Formula, Symmetry, System, Functional, Remark, Result
cubic Ir(111) covered by trigonal Ta2C(0001), -, -, r2SCAN+rVV10, -, ideal work of separation (W_sep) 6.71 J m⁻²; shortest interatomic distance across the interface 2.50 Å; ΔΦ (Ta2C relative to Ir) -0.589 eV
D019 Fe3Ga, P63/mmc, "(10-10) surface, 4.4 Å film", GAM, doubtful: it includes the strain energy of another functional's geometry, surface energy 1.87 J m⁻²
C7H10FN3O3S, P-1, -, r2SCAN+rVV10, -, average atomic basin volume of carbon from Bader analysis 9.5 Å³; average atomic basin volume of hydrogen from Bader analysis 4.2 Å³; average atomic basin volume of oxygen from Bader analysis 16.7 Å³; average atomic basin volume of nitrogen from Bader analysis 16.7 Å³; average atomic basin volume of sulfur from Bader analysis 5.1 Å³; average atomic basin volume of fluorine from Bader analysis 17.0 Å³
Y2PtAg, No. 11, -, r²SCAN, -, Fermi-level DOS projected onto Y 4d orbitals (per eV per Y atom) 0.80; Fermi-level DOS projected onto Pt 5d orbitals (per eV per Pt atom) 0.10; Fermi-level DOS projected onto Ag 4d orbitals (per eV per Ag atom) 0.029
HfPdCuSn, No. 216, -, r²SCAN, -, mean density of states in a window of roughly ±0.2 eV centred on EF 0.317 states/eV per atom; average Fermi velocity 7.424 10⁵ m/s
PbTiTeO6, No. 163, -, r2SCAN shifted to the HSE06 gap, -, refractive index n (λ → ∞) 2.11; high-frequency dielectric constant 4.45; refractive index at 589 nm 2.18; double refraction at long wavelengths 0.047; refractive-index anisotropy at 589 nm 0.044; threshold energy for direct absorption of 1 per micrometer 3.90 eV
KRhU2S4, No. 63, -, HSE06, -, calculated band gap Eg 0.00 eV
BaAs, No. 187, at the lattice parameters of BaSb, r²SCAN, without LO-TO splitting, ω_max(Γ) 173 cm⁻¹
La2Ir3Sn, No. 166, -, r²SCAN, -, La-site Vzz 6.14 ×10²¹ V/m²; EFG asymmetry (La) 0.00; magnitude of e²qQ/h at the La site 30.6 MHz; highest pure quadrupole resonance frequency of lanthanum 6.56 MHz; Sn-site Vzz -4.22 ×10²¹ V/m²; EFG asymmetry (Sn) 0.00
V3CP, No. 63, -, r²SCAN, -, "ω_max 752 cm⁻¹; average phonon frequency 341 cm⁻¹; TD derived from the average phonon frequency 655 K; maximum phonon gap 109 cm⁻¹; vibrational energy at 0 K 63.5 meV per atom; constant-volume specific heat (Cv, 298 K) 0.501 J g⁻¹ K⁻¹"
Ba2ZnIn3Sn4, No. 115, -, r²SCAN, -, volume 30.3 A^3/atom
LuSi (lutetium monosilicide), No. 63, at the lattice parameters of HfSi, WC, doubtful, average Fermi velocity 4.192 10⁵ m/s
CeFe2Si2, No. 139, -, r²SCAN, "metallic, and in good metals electrons carry most of the heat", ratio of bulk to shear moduli (K/G) 1.70; longitudinal sound velocity 5.77 km s⁻¹; speed of sound (transverse waves) 3.32 km s⁻¹; mean sound speed 3.68 km s⁻¹; characteristic Debye temperature Θ 431 K; minimal lattice thermal conductivity (k_min) 1.1 W/(m·K)
ordered Mg0.5Cd0.5S, No. 8, -, r²SCAN, -, band-gap shift per unit pressure 55.7 meV/GPa; calculated change in band gap per unit volumetric strain -3.34 eV; calculated direct-gap volume deformation potential aV -3.34 eV; modulus of hydrostatic compression 60.0 GPa
"hexagonal AlN(11-20) with a hexagonal Nb2AlC(0001) overlayer, lattice match 3", -, -, r2SCAN+rVV10 with HSE06 band edges, this method failed a lab check: a barrier's change between two metals on one substrate, Schottky barrier to the conduction band 2.31 eV; Schottky barrier to the valence band 3.33 eV
MnCuZn2, P4/mmm, -, r²SCAN, -, C_abs/V of a small sphere in water (400–700 nm) 22 μm²/μm³; C_abs/V of a small sphere in water (700–1350 nm) 3.3 μm²/μm³
BaNiIrGe2, No. 119, -, r²SCAN, -, average QTAIM charge of Ba 1.28 e; average QTAIM charge of Ni -0.04 e; average QTAIM charge of Ir -0.89 e; average QTAIM charge of Ge -0.18 e
BeCdSi2P4, I-4, -, r²SCAN, signs depend on the cell's orientation, electro-optical coefficient r63 2.21 pm/V; electro-optical coefficient r41 2.16 pm/V; electro-optical coefficient r51 0.13 pm/V; electro-optical coefficient r13 0.10 pm/V
Cu2S, P43212, "Er on Cu's site, in the growth that favours it most", r2SCAN with HSE06 band edges, further charges may be stable, energy of formation for net charge +2 with the electron chemical potential at the VBM 1.04 eV; energy of formation for net charge +1 with the electron chemical potential at the VBM 2.60 eV; energy of formation for net charge 0 with the electron chemical potential at the VBM 3.98 eV
MnAl2Te4, No. 82, -, r2SCAN+rVV10, -, largest sphere-integrated spin magnetic moment 4.38 μ_B
(0001)-oriented SrCu surface, No. 194, -, r²SCAN, -, r²SCAN adsorption energy E_ads of molecularly adsorbed NH3 -0.60 eV
columbite-type tin dioxide, -, O self-interstitial (O_i), r2SCAN with HSE06 band edges, -, number of unpaired spins in charge state +2 0.00; number of unpaired spins in charge state +1 1; number of unpaired spins in charge state 0 0.00
ScMg3Pt3, No. 65, -, r²SCAN, -, D(EF) 0.35 per eV per atom
NaMgF3, Pnma, -, diffusion Monte Carlo on cohesion (with LDA's fixed nodes), -, DMC cohesive energy 4.58 eV atom⁻¹
Ba3Mn2FeO9, P3m1, +0.75% biaxial strain in the (0001) plane, PBEsol+DMFT, -, maximum PM-phase persistent d-shell moment 3.826 μ_B; largest unscreened (instantaneous) d-shell local moment 3.974 μ_B
Mg3PdZn2, No. 65, -, r²SCAN, -, volume 16.7 A^3/atom
Fe8Cu, No. 139, -, r²SCAN, -, minimum Fe–Fe interatomic distance 2.46 Å; minimum Fe–Cu interatomic distance 2.50 Å
RbMgH2F, No. 123, -, CAM-B3LYP, -, volume 13.6 A^3/atom
Ba2Ag5Zn5, Amm2, -, r2SCAN+rVV10, -, G-modulus 21 GPa; modulus of elasticity in tension 57 GPa
amorphous Si0.5Ti0.5O1.22N0.52 on GaN, -, -, r2SCAN with hybrid band edges, a learned potential made the glass, Ev(GaN) - Ev(Si0.5Ti0.5O1.22N0.52) 0.087 eV
Zr3CN2, Immm, -, PBEsol, -, lowest zone-centre optic mode frequency (negative when imaginary) 187.2 cm⁻¹; total EPC strength λ 0.522; electron mean free path λ (300 K) 7.816 nm
ordered Mg0.25Zn0.75S, No. 12, -, HSE06, -, mean bond length between the Zn site and its 6 nearest neighbours 2.547 Å